Crystal & Space group & System & Functional & Remark & Result \\
\hline
Tb3FeAlS7 & P63 & - & DFT (r2SCAN) & - & valence-band hole effective mass within the ab plane 12 m_0; hole effective mass along the c axis 1.8 m_0 \\
MgZnPb2Bi4 & P4/mmm & 1 + 1 superlattice & DFT (PBEsol) & - & ρ_calc 10.09 g cm⁻³; avg. NN distance rNN 3.230 angstrom; length of lattice vector a 3.965 angstrom; length of lattice vector c 14.03 angstrom; average distance d_avg from Mg to the 10 nearest atoms 3.300 angstrom; average distance d_avg from Zn to the 10 nearest atoms 3.251 angstrom \\
NbFe2Pt & P4/mmm & - & DFT (r2SCAN) & - & zz component of the Nb electric-field-gradient tensor in its principal axis system 1.55 ×10²¹ V/m²; EFG asymmetry parameter η at the Nb site 0.00; Nb NQCC (absolute value) 12.0 MHz; frequency of the uppermost Nb NQR line 1.99 MHz; zz component of the Fe electric-field-gradient tensor in its principal axis system -2.46 ×10²¹ V/m²; EFG asymmetry parameter η at the Fe site 0.81 \\
HgInCl & I4/mmm & - & r2SCAN+rVV10 & - & electronic density of states at the Fermi level N(EF) 0.068 per eV per atom \\
Zr3Pd2In & P4/mmm & - & DFT (r2SCAN) & - & CIELAB lightness 76; CIELAB a* 2; b* value 13; C*ab 13 \\
Nb2MoTe4Se2 & R3m & - & r2SCAN+rVV10 & - & normalized volume derivative of the magnetic moment, (V/M)(dM/dV) 0.90; bulk modulus under hydrostatic loading 32.8 GPa \\
Ca2CdP2 & Cmc21 & - & a model fitted to full electron-phonon transport (PBEsol, on bands fitted to HSE06's, with spin-orbit coupling) & not converged & peak directionally averaged thermoelectric power factor for holes, predicted by a model fit to full matrix elements 5.2 μW/(cm K²) \\
MgBe2S3 & Cc & - & DFT (r2SCAN) & - & nearest-neighbour Be–S distance 2.10 angstrom; nearest-neighbour Mg–S distance 2.40 angstrom \\